Computed values

[PET-OMat-S (machine-learned potential)] NbTaSi4 [#22]: cell volume = 354.4 Å³, number of formula units Z = 4, volume per atom = 14.77 Å³
[r2SCAN meta-GGA] parawollastonite (calcium metasilicate): cell volume (Z = 12) = 795.0 Å³, volume per atom = 13.25 Å³
[r2SCAN meta-GGA] Na6CaCl8 [#225]: cell volume (60 atoms) = 1435 Å³
[DFT (PBEsol)] cubic niobium monocarbide: cell volume (Z = 4) = 88.11 Å³
[DFT (PBEsol)] In3As2Sb [#119]: cell volume (Z = 2) = 360.9 Å³
[r²SCAN+rVV10] K2LiCoCl6 [#164]: cell volume (Z = 1) = 227.5 Å³, volume per atom = 22.75 Å³
[r2SCAN meta-GGA] Ra3AcRhO6 [#167]: cell volume (hexagonal axes) = 1208 Å³, number of atoms in the cell = 66
[DFT (PBEsol)] YNiPt4 [Cmmm]: cell volume (12 atoms) = 200.7 Å³